With mBJ, we obtain for CdBeGeS₃O (P1, no. 1) ((010) plane strained biaxially by +2%) a calculated energy band gap of 3.12 eV.
With r2SCAN, we obtain for ZrTi2Ta (P4/mmm) a Zr 4d contribution to N(E_F) in states per eV per Zr atom of 0.79, a Ti 3d contribution to N(E_F) in states per eV per Ti atom of 0.81 and a Ta 5d contribution to N(E_F) in states per eV per Ta atom of 0.42.
With HSE12s, we obtain for the (101) surface plane of In₃HfSc₂ (P4/mmm, no. 123) (film thickness 12.2 Å) a mean density of states in a window of roughly ±0.2 eV centred on E_F of 0.643 states/eV per atom.
With r2SCAN, we obtain for Zn₂CuPt (I4/mmm, no. 139) a worst-axis ρ_0λ of 11.1 ×10⁻¹⁶ Ω m².
Calculations on V₂IrS₄ (C2/m, no. 12) with r2SCAN yield a ħω_p of 1.22 eV, a square root of the mean-square Fermi velocity of 1.87 ×10⁵ m/s, a λ × ρ_0 of 66.5 ×10⁻¹⁶ Ω m², a minimum plasma energy ħω_p of 1.12 eV, a largest intraband plasma frequency of 1.34 eV and a resistivity scaling figure of merit ρλ for the best axis of 55.0 ×10⁻¹⁶ Ω m².
With r2SCAN+U+rVV10, we obtain for MnCsI₂Cl (P4/mmm, no. 123) a calculated energy band gap of 2.73 eV.
Calculations on Ag₃Co₆Ru (P3m1, no. 156) with r2SCAN yield an enthalpy of formation of 0.27 eV atom⁻¹.
Calculations on a substitutional S impurity at the I site (SI) in a sheet of CdI₂ (1-in-24 replacement) with r2SCAN yield a total spin magnetic moment of the cell of 1 μ_B.